Simulation summary

When TaMo2W3Al2 [C2] (-1% biaxial strain in the (001) plane) is calculated with PBEsol, the volume is 15.2 Å³/atom.
When Al2SbAs [P-4m2] is calculated with r²SCAN+rVV10, the bulk modulus is 66 GPa.